DFT results

[r2SCAN+U] BiMnVO5 (space group P21/c) (remark: the magnetic order is undecided): magnetic moment = 0.62 μB per atom
[PBEsol+SOC] CaCoSb2 (space group P4/nmm, no. 129): magnetic moment = 0.14 μB per atom
[DFT (r2SCAN)] YHf3Fe8 (space group R3m, no. 160): magnetic moment = 1.20 μB per atom
[DFT (PBEsol)] C14 Laves phase TiCr2: magnetic moment = 0.00 μB per atom
[DFT (r2SCAN)] Ca2SbF (space group Pmmn): magnetic moment = 0.00 μB per atom
[r2SCAN+U] SrCrVO5 (space group C2/c, no. 15): magnetic moment = 0.00 μB per atom
[optB86b-vdW] Co2TiSi (space group Fm-3m, no. 225): magnetic moment = 0.50 μB per atom; vs experiment: saturation moment per atom = 0.49 μB (L2_1)
[DFT (r2SCAN)] Ti3Si7 (space group Cmcm, no. 63): magnetic moment = 0.00 μB per atom